B1 PbS by derived from the RPA on a second structure type (on r2SCAN's orbitals) => abs(ΔE_RPA) relative to the zincblende (ZB) phase 316 meV/atom
HgPuH₂Cl₈ (P1̄, triclinic) by r2SCAN+rVV10 => H 1s-band center vs. VBM (occupied states) -5.48 eV, electron occupation of the 3p subshell per chlorine atom 5.3, Cl 3p-band center vs. VBM (occupied states) -1.89 eV
RbK3(TeO3)2 (P321) by r2SCAN => hole effective mass in the ab plane 7.5 m₀, effective hole mass along the crystallographic c axis 5.6 m₀
Cd2Mg3S2Te3 (R3m) by PET-OMAD-S+D3(BJ) (machine-learned potential) => minimum optical phonon frequency ω_min at the Γ point (imaginary modes negative) 19.22 cm^-1
Ti₆Zn₄AlCd (C2/m, monoclinic) by r2SCAN (remark: doubtful) => formation energy from the elements -0.25 eV/atom
Sr2Pt3CuGe4 (P-4m2) by r2SCAN => cell volume per atom 19.5 Å3/atom
RuZrNbN2 (R3m) by AM05 => N(E) within ~0.2 eV of E_F 0.563 states/eV per atom
Mn₇Ni (I4/mmm, tetragonal) by MACE-MPA-0 (machine-learned potential) (remark: not the ground state) => formation energy from the elements -0.03 eV/atom
CaPtZn (P6₃/mmc, hexagonal) by r2SCAN => formation energy from the elements -0.80 eV/atom
In₅NSb₄ (I4̄, tetragonal) by r2SCAN (remark: without LO-TO splitting) => highest optical phonon frequency at Γ 458 cm^-1
AcCu₈In₇O₁₆ (141̄) surface (P2/m, monoclinic) by r2SCAN => surface ionization energy 4.69 eV
EuNi₂Si₂ (I4/mmm, tetragonal) by PBEsol => current-weighted carrier mean free path ℓ (300 K) 5.6 nm, absolute spin polarisation of the current 0.0 %
CaMn₂Sb₂ (P3̄m1, trigonal) by r2SCAN+rVV10 => cell volume per atom 26.0 Å3/atom
Rb₄GaI₅ (100) surface (I4, tetragonal), 11.2-Å-thick slab by WC (remark: doubtful: it includes the strain energy of another functional's geometry) => E_surf 0.13 J/m²
Sr₃SnTe₄ (P4/mmm, tetragonal) by r2SCAN+rVV10 => hull distance 24 meV/atom, cohesion energy 3.99 eV/atom, volumetric mass density 5.16 g/cm^3, ΔE_f with SOC -1.567 eV/atom
La₃Ru₂Ge₃ (C2/m, monoclinic) by r2SCAN+D3(BJ) => cell volume per atom 23.1 Å3/atom
WO(P₂O₇) (C2/m, monoclinic), temp. 300 K by r2SCAN+rVV10 => median mean free path of heat carriers 28 nm, median v_g of heat-carrying phonons 2.9 km s⁻¹, median relaxation time τ of the heat carriers 9.8 ps
Lu₃Pt₂Ga₉ (Immm, orthorhombic) by r2SCAN => shear modulus of elasticity 57 GPa, Young's modulus (Y) 144 GPa
K₃CdCl₅ (I4/mcm, tetragonal) by r2SCAN+rVV10 => EFG V_zz (Cd) -3.94 ×10²¹ V/m², EFG asymmetry parameter η at the Cd site 0.00
ScZrCr₄ (I4̄m2, tetragonal) by r2SCAN => Sc 3d partial density of states at the Fermi level per eV per Sc atom 1.25, Zr 4d partial density of states at the Fermi level per eV per Zr atom 1.35, Cr 3d partial density of states at the Fermi level per eV per Cr atom 0.74
Pb₃Mg₂S₅ (R3m, rhombohedral) by r2SCAN+rVV10 => hole conductivity effective mass (directional harmonic mean) 0.928 m₀
Ca₈Ir₂In (C2, monoclinic) by r2SCAN => formation energy from the elements -0.31 eV/atom
La₃Al₂Si₄ (C2/m, monoclinic) by r2SCAN => second-order elastic constant C11 152 GPa, second-order elastic constant C12 55.7 GPa, second-order elastic constant C13 24.9 GPa, second-order elastic constant C22 152 GPa, second-order elastic constant C23 57.5 GPa, second-order elastic constant C33 166 GPa
Li4PbO4 (Cmcm), (111) surface, ending in O over 3 Li, from the bulk band edges by r2SCAN => surface ionization energy 6.21 eV